Simulation summary

DFT-r2SCAN predicts that LiTmSn (space group P63mc) (remark: 4f levels left out) has an energy above hull (E$_{hull}$) of 0.0 meV/atom, a N(E$_{F}$) of 0.17 per eV per atom, a bare Sommerfeld coefficient of 1.20 mJ/(mol K²), a density of 7.33 g/cm³ and a formation energy with SOC of -0.721 eV/atom. DFT-r2SCAN predicts that La$_{3}$Fe$_{2}$Si$_{4}$ (space group C2/m) has an energy above hull (E$_{hull}$) of 78 meV/atom, an E$_{coh}$ of 4.99 eV/atom, a N(E$_{F}$) of 0.42 per eV per atom, a bare Sommerfeld coefficient of 9.00 mJ/(mol K²) and a density of 5.59 g/cm³. DFT-r2SCAN predicts that CoPt$_{8}$Cu$_{2}$ (space group C2/m) has an energy above hull (E$_{hull}$) of 32 meV/atom, an E$_{coh}$ of 5.38 eV/atom, a N(E$_{F}$) of 0.81 per eV per atom, a bare Sommerfeld coefficient of 20.9 mJ/(mol K²), a density of 18.32 g/cm³ and a formation energy with SOC of -0.100 eV/atom. DFT-r2SCAN gives Ca$_{2}$VPt$_{7}$P$_{3}$ (space group I$\bar{4}$m2) an energy above hull (E$_{hull}$) of 0.0 meV/atom, an E$_{coh}$ of 5.46 eV/atom, a N(E$_{F}$) of 0.39 per eV per atom, a bare Sommerfeld coefficient of 12.1 mJ/(mol K²), a density of 12.12 g/cm³ and a formation energy with SOC of -0.913 eV/atom. DFT-r2SCAN predicts that Sr$_{6}$NiCu (space group P$\bar{3}$1c) has an energy above hull (E$_{hull}$) of 59 meV/atom, an E$_{coh}$ of 2.38 eV/atom, a N(E$_{F}$) of 0.60 per eV per atom, a bare Sommerfeld coefficient of 11.36 mJ/(mol K²) and a density of 3.13 g/cm³. DFT-r2SCAN predicts that BaLaAl$_{2}$Ge (space group Cmcm) has an energy above hull (E$_{hull}$) of 14 meV/atom, an E$_{coh}$ of 4.02 eV/atom, a N(E$_{F}$) of 0.38 per eV per atom, a bare Sommerfeld coefficient of 4.50 mJ/(mol K²) and a density of 4.71 g/cm³. DFT-r2SCAN gives Ti$_{3}$CoIr$_{2}$ (space group Cmmm) an energy above hull (E$_{hull}$) of 19 meV/atom, an E$_{coh}$ of 6.29 eV/atom, a N(E$_{F}$) of 0.41 per eV per atom, a bare Sommerfeld coefficient of 5.88 mJ/(mol K²), a density of 11.28 g/cm³ and a formation energy with SOC of -0.786 eV/atom. r²SCAN+rVV10 gives La$_{8}$SnAs$_{5}$ (space group I$\bar{4}$) an energy above hull (E$_{hull}$) of 36 meV/atom, an E$_{coh}$ of 5.20 eV/atom, a N(E$_{F}$) of 0.82 per eV per atom, a bare Sommerfeld coefficient of 26.9 mJ/(mol K²), a density of 6.66 g/cm³ and a formation energy with SOC of -1.442 eV/atom. DFT-r2SCAN gives La$_{2}$MgPd$_{4}$Sb$_{3}$ (space group P$\bar{4}$m2) an energy above hull (E$_{hull}$) of 31 meV/atom, an E$_{coh}$ of 4.34 eV/atom, a N(E$_{F}$) of 0.48 per eV per atom, a bare Sommerfeld coefficient of 11.3 mJ/(mol K²), a density of 8.12 g/cm³ and a formation energy with SOC of -0.978 eV/atom. DFT-r2SCAN gives HfMn$_{2}$Pd$_{8}$ (space group C2/m) an energy above hull (E$_{hull}$) of 47 meV/atom, an E$_{coh}$ of 4.69 eV/atom, a N(E$_{F}$) of 0.44 per eV per atom, a bare Sommerfeld coefficient of 11.6 mJ/(mol K²), a density of 11.25 g/cm³ and a formation energy with SOC of -0.538 eV/atom. DFT-r2SCAN gives Tb$_{3}$Os$_{4}$Ge$_{13}$ (space group Pm$\bar{3}$n) (remark: 4f levels left out) an energy above hull (E$_{hull}$) of 36 meV/atom, a N(E$_{F}$) of 0.35 per eV per atom, a bare Sommerfeld coefficient of 16.4 mJ/(mol K²), a density of 9.84 g/cm³ and a formation energy with SOC of -0.336 eV/atom. DFT-r2SCAN predicts that YNiAs2 (space group P4/nmm) has an energy above hull (E$_{hull}$) of 97 meV/atom, an E$_{coh}$ of 4.59 eV/atom, a N(E$_{F}$) of 0.77 per eV per atom, a bare Sommerfeld coefficient of 7.28 mJ/(mol K²) and a density of 6.76 g/cm³.